{"formula": "InLi2", "sg": "I4/mmm", "xc": "GGA-PBEsol", "ρλ figure of merit for basal-plane transport [10⁻¹⁶ Ω m²]": 8.971, "ρλ along the c-axis [10⁻¹⁶ Ω m²]": 35.09}